| compound | space group | expt. | functional | result |
|---|---|---|---|---|
| Ti<sub>2</sub>TaAuC | No. 123 | - | r2SCAN meta-GGA | unscreened Drude plasma energy 2.93 eV; minimum Drude plasma frequency over polarization directions 2.64 eV; lowest bulk plasmon energy 9.49 eV; solar absorptance at zero transmittance 49 %; visible light transmittance of a 10 nm film 18 %; width of the hyperbolic region 0.00 eV |
| LaSiF | Cmcm | - | r2SCAN meta-GGA | unscreened Drude plasma energy 2.08 eV; minimum Drude plasma frequency over polarization directions 0.63 eV; lowest bulk plasmon energy 0.63 eV; width of the transparent region above the plasmon frequency 0.00 eV; solar absorptance at zero transmittance 61 %; visible light transmittance of a 10 nm film 39 % |
| Sr<sub>4</sub>Pt | No. 221 | - | r2SCAN meta-GGA | unscreened Drude plasma energy 2.93 eV; lowest bulk plasmon energy 5.30 eV; localized surface plasmon resonance quality factor −ε<sub>1</sub>/ε<sub>2</sub> at 633 nm 1.3; solar absorptance at zero transmittance 40 %; visible light transmittance of a 10 nm film 61 %; average imaginary part of the interband relative permittivity (800–2500 nm) 26 |
| HoPdSn | No. 62 | - | r2SCAN meta-GGA | unscreened Drude plasma energy 3.89 eV; minimum Drude plasma frequency over polarization directions 3.58 eV; lowest bulk plasmon energy 13.87 eV; solar absorptance at zero transmittance 50 %; visible light transmittance of a 10 nm film 36 %; width of the hyperbolic region 0.00 eV |
| Ca<sub>2</sub>Pd<sub>6</sub>P | No. 12 | - | r2SCAN meta-GGA | unscreened Drude plasma energy 4.01 eV; minimum Drude plasma frequency over polarization directions 3.19 eV; localized surface plasmon resonance quality factor −ε<sub>1</sub>/ε<sub>2</sub> at 633 nm 0.13; solar absorptance at zero transmittance 43 %; visible light transmittance of a 10 nm film 32 %; width of the hyperbolic region 0.00 eV |
| W5Mo4Cr | P4/mmm | - | r2SCAN meta-GGA | unscreened Drude plasma energy 6.11 eV; minimum Drude plasma frequency over polarization directions 5.69 eV; lowest bulk plasmon energy 15.73 eV; solar absorptance at zero transmittance 36 %; visible light transmittance of a 10 nm film 17 %; width of the hyperbolic region 0.00 eV |
| La<sub>3</sub>Ni<sub>2</sub>In<sub>3</sub> | No. 12 | - | r2SCAN meta-GGA | unscreened Drude plasma energy 2.12 eV; minimum Drude plasma frequency over polarization directions 1.74 eV; lowest bulk plasmon energy 12.01 eV; localized surface plasmon resonance quality factor −ε<sub>1</sub>/ε<sub>2</sub> at 633 nm 0.08; solar absorptance at zero transmittance 43 %; visible light transmittance of a 10 nm film 24 % |
| Hf3Ti3CoTe2 | P-62m | - | r2SCAN meta-GGA | unscreened Drude plasma energy 3.04 eV; minimum Drude plasma frequency over polarization directions 1.36 eV; lowest bulk plasmon energy 18.72 eV; localized surface plasmon resonance quality factor −ε<sub>1</sub>/ε<sub>2</sub> at 633 nm 0.13; solar absorptance at zero transmittance 43 %; visible light transmittance of a 10 nm film 25 % |
| CaMg<sub>2</sub>Pd<sub>2</sub>Sn<sub>2</sub> | No. 166 | - | r2SCAN meta-GGA | unscreened Drude plasma energy 4.72 eV; minimum Drude plasma frequency over polarization directions 2.78 eV; lowest bulk plasmon energy 13.40 eV; localized surface plasmon resonance quality factor −ε<sub>1</sub>/ε<sub>2</sub> at 633 nm 1.1; solar absorptance at zero transmittance 38 %; visible light transmittance of a 10 nm film 60 % |
| Ba<sub>2</sub>GeSe | No. 63 | - | r²SCAN+rVV10 | unscreened Drude plasma energy 1.58 eV; minimum Drude plasma frequency over polarization directions 0.48 eV; lowest bulk plasmon energy 10.63 eV; solar absorptance at zero transmittance 71 %; visible light transmittance of a 10 nm film 52 %; width of the hyperbolic region 0.07 eV |
| Sr<sub>2</sub>Au<sub>5</sub>Ga<sub>3</sub> | No. 115 | - | r2SCAN meta-GGA | unscreened Drude plasma energy 4.89 eV; minimum Drude plasma frequency over polarization directions 2.50 eV; lowest bulk plasmon energy 8.39 eV; localized surface plasmon resonance quality factor −ε<sub>1</sub>/ε<sub>2</sub> at 633 nm 0.71; solar absorptance at zero transmittance 33 %; visible light transmittance of a 10 nm film 29 % |
| Al | Fm-3m | plasma energy = 14.8 eV | r2SCAN meta-GGA | unscreened Drude plasma energy 12.37 eV; lowest bulk plasmon energy 16.10 eV; localized surface plasmon resonance quality factor −ε<sub>1</sub>/ε<sub>2</sub> at 633 nm 1.2; solar absorptance at zero transmittance 11 %; visible light transmittance of a 10 nm film 6 %; average imaginary part of the interband relative permittivity (800–2500 nm) 37 |